According to r²SCAN, Rh₃Si₂Y (P6/mmm) has a Raman shift Δν̃ of the most intense peak of 337 cm-1. At the r²SCAN level, Co2FeSi (Fm-3m) shows a Raman shift Δν̃ of the most intense peak of 273 cm-1. At the r²SCAN level, AsIrS (Pca2₁) shows a Raman shift Δν̃ of the most intense peak of 174 cm-1, a percent of the area under the Raman spectrum due to the strongest band of 25, a scattering efficiency of the strongest Raman-active phonon of 740 ×10⁻⁹ per cm per sr, a summed Raman efficiency ΣS_i (all peaks) of 3000 ×10⁻⁹ per cm per sr and a Tr(ε∞)/3 of 13.68. At the r²SCAN level, delafossite LaCuO2 (R-3m) shows a Raman shift Δν̃ of the most intense peak of 302 cm-1, a percent of the area under the Raman spectrum due to the strongest band of 91, a scattering efficiency of the strongest Raman-active phonon of 310 ×10⁻⁹ per cm per sr, a summed Raman efficiency ΣS_i (all peaks) of 350 ×10⁻⁹ per cm per sr and a Tr(ε∞)/3 of 4.57. At the r²SCAN level, WC-type niobium nitride shows a Raman shift Δν̃ of the most intense peak of 520 cm-1. According to r²SCAN, Mg₃O₄Zn (R3̄m) has a Raman shift Δν̃ of the most intense peak of 332 cm-1, a percent of the area under the Raman spectrum due to the strongest band of 37, a scattering efficiency of the strongest Raman-active phonon of 12 ×10⁻⁹ per cm per sr, a summed Raman efficiency ΣS_i (all peaks) of 33 ×10⁻⁹ per cm per sr and a Tr(ε∞)/3 of 3.34. At the r²SCAN level, Mg₂O₃Zn (Cc) shows a Raman shift Δν̃ of the most intense peak of 431 cm-1, a percent of the area under the Raman spectrum due to the strongest band of 11, a scattering efficiency of the strongest Raman-active phonon of 3.3 ×10⁻⁹ per cm per sr, a summed Raman efficiency ΣS_i (all peaks) of 31 ×10⁻⁹ per cm per sr and a Tr(ε∞)/3 of 3.21. At the r²SCAN+rVV10 and r²SCAN level, antifluorite rubidium selenide shows a Raman shift Δν̃ of the most intense peak of 79 cm-1, a percent of the area under the Raman spectrum due to the strongest band of 100, a scattering efficiency of the strongest Raman-active phonon of 23 ×10⁻⁹ per cm per sr, a summed Raman efficiency ΣS_i (all peaks) of 23 ×10⁻⁹ per cm per sr and a Tr(ε∞)/3 of 3.11. According to r²SCAN, GeNb2O6 (Cc) has a Raman shift Δν̃ of the most intense peak of 839 cm-1, a percent of the area under the Raman spectrum due to the strongest band of 16, a scattering efficiency of the strongest Raman-active phonon of 1300 ×10⁻⁹ per cm per sr, a summed Raman efficiency ΣS_i (all peaks) of 8100 ×10⁻⁹ per cm per sr and a Tr(ε∞)/3 of 5.85. At the r²SCAN level, orthorhombic lanthanum yttrium oxide shows a Raman shift Δν̃ of the most intense peak of 362 cm-1, a percent of the area under the Raman spectrum due to the strongest band of 15, a scattering efficiency of the strongest Raman-active phonon of 71 ×10⁻⁹ per cm per sr, a summed Raman efficiency ΣS_i (all peaks) of 480 ×10⁻⁹ per cm per sr and a Tr(ε∞)/3 of 4.25. At the r²SCAN level, BLaN₂ (P1̄) shows a Raman shift Δν̃ of the most intense peak of 240 cm-1, a percent of the area under the Raman spectrum due to the strongest band of 13, a scattering efficiency of the strongest Raman-active phonon of 140 ×10⁻⁹ per cm per sr, a summed Raman efficiency ΣS_i (all peaks) of 1100 ×10⁻⁹ per cm per sr and a Tr(ε∞)/3 of 6.25.